r2SCAN gives VRhAu (space group Cmcm) a mean interband ε2 from 800 to 2500 nm of 38.